Computed values

| Crystal | Symmetry | System | lab value | Theory | Remark | Result |
|---|---|---|---|---|---|---|
| PbLu2Br2 | No. 166 | - | - | r2SCAN+rVV10 | - | electron mass (in the ab plane) 0.24 m_e; electron mass (along c) 2.8 m_e |
| ScNi6B4 | No. 121 | - | - | DFT-r2SCAN | - | states at the Fermi level 0.45 per eV per atom |
| LuB3C | No. 127 | - | - | DFT-r2SCAN | - | density 7.94 g/cm³; energy above competing phases 223 meV/atom; cohesive energy 6.43 eV/atom; states at Fermi level 0.15 per eV per atom |
| ZnHOF | No. 160 | R3m symmetry prior to optimization | ZnHOF (Pna21): optical gap 3.6 eV (298 K, direct transition assumed in Tauc analysis, UV-Vis Tauc plot) | evGW0@r2SCAN | - | calculated band gap 6.61 eV |
| C14H10O2N2Cl2 | P-1 | - | - | r2SCAN+rVV10 shifted to the HSE06 gap | - | refractive index at long wavelengths 1.99; electronic permittivity 3.98; refractive index at 589 nm 2.21; birefringence at long wavelengths 0.894; birefringence at 589 nm 1.297; onset of direct absorption at 1 per μm 2.72 eV |
| Sc3Ni8Au | R3m | - | - | DFT-r2SCAN | - | shear modulus 76 GPa; Young's modulus 197 GPa |
| CsBaMnS4 | No. 11 | - | - | DFT-HSE06 | - | calculated least direct gap 1.30 eV |
| calcium nitride fluoride | No. 227 | point defect O(F), optimal growth conditions for forming the defect | - | r2SCAN with HSE06 band edges | further charges may be stable | formation energy with Fermi level at valence band top (charge -1) 1.56 eV |
| BiCu2O4 | No. 88 | (110) surface | - | the study of a molecule's splitting in DFT (r2SCAN, on a path from the gas that only a learned potential relaxed) | on (110) | barrier to splitting gaseous H2O in r2SCAN 0.00 eV |
| L12 Pd3Sn | Pm-3m | 119Sn Mössbauer spectrum | - | DFT-r2SCAN | - | isomer shift against CaSnO3 or SnO2 (Sn) 1.71 mm/s; quadrupole splitting (Sn) 0.00 mm/s |
| Na2Cu2SeS | P-6m2 | - | - | r2SCAN+rVV10 with independent particles and HSE06's gap, at long wavelengths | - | long-wave birefringence by independent particles 0.506; long-wave refractive index by independent particles 2.50 |
| ZnFe3O(PO4)3 | No. 11 | - | - | r2SCAN+U | - | other spins edge below the valence band top 0.11 eV; other spins edge above the conduction band bottom 0.42 eV |
| U4Co7B6 | No. 229 | - | - | DFT-r2SCAN | - | volume 12.7 Å³ per atom |
| rock-salt hafnium mononitride | - | - | superconducting temperature 8.4 K (NaCl type) | PBEsol with spin–orbit coupling | - | electron phonon coupling lambda 0.72; three lowest branches share of lambda 67 %; superconducting temperature 7.3 K; superconducting temperature anisotropic 7.7 K; superconducting temperature by McMillan's formula 8.4 K; superconducting temperature by Allen and Dynes formula 8.8 K |
| Ag2HfTe3 | No. 12 | (100) surface, top layer Ag, then Te, from the bulk band edges | - | DFT-HSE06 | - | surface electron affinity 3.81 eV |
| ZrAgAl | No. 63 | - | - | DFT-r2SCAN | - | permittivity at 633 nm (ε1) 2.9; permittivity at 633 nm (ε2) 26 |
| ScHfIrPt | F-43m | - | - | DFT-r2SCAN | - | electrons per atom (filled shells, Pt 5d) 8.9; band centre from the Fermi level (filled shells, Pt 5d) -4.21 eV |
| C10H18N2O5 | P21 | - | - | r2SCAN+rVV10 | - | energy of formation -0.46 eV per atom |
| Cs2SeF2Cl4 | No. 139 | neutral point defect Cl(i), supercell of 36 atoms | - | DFT-r2SCAN | - | calculated gap between filled and empty levels 0.000 eV |
| TiRhAl | P63/mmc | - | - | DFT-r2SCAN | - | energy of formation -0.83 eV per atom |
| C14H24N2NiO15P4 | No. 15 | under 1.5 GPa | - | r2SCAN+rVV10 | - | lattice constant a 18.50 Å; lattice constant b 17.19 Å; lattice constant c 6.969 Å; density 2.057 g/cm³; mean distance to the nearest neighbour 1.170 Å; shortest distance from N to its first shell of neighbours 1.330 Å |
| TiTaMnFe | No. 99 | - | - | DFT-r2SCAN | - | electrons per atom (filled shells, Ti 3d) 2.9; band centre from the Fermi level (filled shells, Ti 3d) -2.00 eV; electrons per atom (filled shells, Ta 5d) 4.1; band centre from the Fermi level (filled shells, Ta 5d) -2.85 eV; electrons per atom (filled shells, Mn 3d) 6.0; band centre from the Fermi level (filled shells, Mn 3d) -1.62 eV |
| CaRhAl11 | No. 12 | - | - | DFT-r2SCAN | - | width of hyperbolic range 0.00 eV; mean interband ε2 from 800 to 2500 nm 74 |
| ordered Ga0.2Al0.8 | No. 166 | - | - | DFT-r2SCAN | - | unscreened plasma energy of free electrons 11.54 eV; least unscreened plasma energy over polarisations 11.42 eV; lowest plasmon 15.31 eV; plasmonic quality −ε1/ε2 at 633 nm 2.0; sunlight absorbed by an opaque piece 9 %; daylight through a 10 nm film 7 % |
| Mg2Hg2S3Se | No. 160 | -1% equibiaxial strain in (11-20) | - | DFT (LDA) | - | calculated band gap 0.25 eV |
| Sr2EuCu2NbO8 | I4/mcm | - | - | r2SCAN shifted to the HSE06 gap | - | refractive index at 589 nm (across c) 2.71; refractive index at 589 nm (along c) 2.19 |
| GdSiBO5 | No. 144 | - | - | r2SCAN shifted to the HSE06 gap | - | refractive index at long wavelengths 1.71; electronic permittivity 2.91; refractive index at 589 nm 1.72; birefringence at long wavelengths 0.012; birefringence at 589 nm 0.013; Abbe number 91 |
| LaFe2P2 | No. 139 | - | - | DFT-r2SCAN | - | volume 16.9 Å³ per atom |
| YMgGa | No. 189 | - | - | HSE06 with spin–orbit coupling | - | undoped conductivity over relaxation time (300 K) 52 ×10¹⁸ per Ω m s; undoped conductivity over relaxation time (600 K) 53 ×10¹⁸ per Ω m s; undoped conductivity over relaxation time (900 K) 55 ×10¹⁸ per Ω m s |
| PtP2O6 | Pmna | (001) surface, ending in half a plane of O over 2 O and PtP2, from the bulk band edges | - | DFT-HSE06 | - | surface ionization energy 8.70 eV |
| orthorhombic TmAgSe2 | P2_12_12_1, No. 19 | thulium-site iron, in the growth environment that most promotes this defect | - | r2SCAN with HSE06 band edges | further charges may be stable | formation energy with Fermi level in mid gap 0.59 eV |
| BaSr2Pt | Cc | - | - | DFT-r2SCAN | - | elastic constant (C46) -3.0 GPa |